Simulation summary

At the r2SCAN, against HSE06's band edges level, a rubidium-on-strontium substitution (Rb_Sr) in SrTe3O8 (No. 84) shows a defect's deepest level, from the nearer band edge of 0.46 eV and a defect's acceptor level, above the valence-band top of 0.46 eV.
According to r2SCAN, against HSE06's band edges, a niobium-on-molybdenum substitution (Nb_Mo) in orthorhombic Y2Mo3O12 (No. 60) has a defect's deepest level, from the nearer band edge of 2.06 eV and a defect's acceptor level, above the valence-band top of 2.06 eV.
According to r2SCAN, against HSE06's band edges, zinc in an interstitial position (Zn_i) in Pb3O4 (No. 135) has a defect's deepest level, from the nearer band edge of 0.70 eV.
At the r2SCAN, against HSE06's band edges level, a magnesium-on-silicon substitution (Mg_Si) in 24R-SiC (No. 160) shows a defect's deepest level, from the nearer band edge of 1.20 eV.